When Ti2Pt2GaAl (P-6m2) is calculated with DFT-r2SCAN, the formation energy is -0.94 eV/atom.
When NaZn(SO4)F (C2/c) is calculated with DFT-r2SCAN, the bulk over shear modulus is 2.33, the longitudinal sound speed is 5.52 km/s, the transverse sound speed is 2.88 km/s, the mean sound speed is 3.23 km/s, the Debye temperature is 425 K and the minimum lattice thermal conductivity is 1.2 W/(m K).
When S-site As in YPS4 (I41/acd) (site 32g at 0.09 0.11 0.0) is calculated with r2SCAN with HSE06 band edges (remark: further charges may be stable), the zero phonon line (electron capture at charge 0) is 1.72 eV, the relaxation energy (electron capture at charge 0) is 1.01 eV, the mean phonon energy (electron capture at charge 0) is 26 meV, the lower bound on the Huang Rhys factor (electron capture at charge 0) is 38.3, the classical barrier to nonradiative capture (electron capture at charge 0) is 0.12 eV and the emission peak if radiative (electron capture at charge 0) is 0.71 eV.
When Se-site Sb in CrSeI (P21/m) (1 in 8) is calculated with LDA (VWN), the net spin moment of the cell is 23 μB and the largest spin moment on one atom is 2.863 μB.
We ran BLYP on Ti-site Hf in Zr3TiWSi3 (P-6c2) (1 in 4) and found that its density of states within about 0.4 eV of the Fermi level is 0.621 states/eV per atom.
We ran r2SCAN+rVV10 on SnSe2 (I-42d) and found that its vibrational free energy (50 K) is 23 meV/atom, its vibrational free energy (100 K) is 16 meV/atom, its vibrational free energy (200 K) is -11 meV/atom, its vibrational free energy (298 K) is -50 meV/atom, its vibrational free energy (600 K) is -211 meV/atom and its vibrational free energy (1000 K) is -485 meV/atom.
We ran r2SCAN+rVV10 on VSe2 (R-3m) and found that its exfoliation energy is 21.4 meV/Å², its exfoliation energy is 71 meV/atom, its exfoliation energy from a better stacking is 23.0 meV/Å², its layer states at Fermi level is 0.37 per eV per atom and its layer work function is 5.32 eV.
When PmCuPBr (R-3m) is calculated with r2SCAN+rVV10, the mean electron effective mass is 0.73 m_e.
When Sc3ZrAu4 (R-3m) is calculated with DFT-r2SCAN, the formation energy is -0.75 eV/atom.
When a Cu interstitial defect in beta-Ga2O3 (C2/m) is calculated with DFT-HSE06, the zero phonon line (electron capture at charge +2) is 2.88 eV, the relaxation energy (electron capture at charge +2) is 1.24 eV, the mean phonon energy (electron capture at charge +2) is 60 meV, the lower bound on the Huang Rhys factor (electron capture at charge +2) is 20.7, the classical barrier to nonradiative capture (electron capture at charge +2) is 0.54 eV and the emission peak if radiative (electron capture at charge +2) is 1.64 eV.
We ran DFT-r2SCAN on YMg2Ag2 (P-3m1) and found that its width of hyperbolic range is 0.00 eV and its mean interband ε2 from 800 to 2500 nm is 20.
When PbPo (Fm-3m) is calculated with r2SCAN+rVV10, the vibrational free energy (50 K) is 7 meV/atom, the vibrational free energy (100 K) is -6 meV/atom, the vibrational free energy (200 K) is -49 meV/atom, the vibrational free energy (298 K) is -105 meV/atom, the vibrational free energy (600 K) is -320 meV/atom and the vibrational free energy (1000 K) is -665 meV/atom.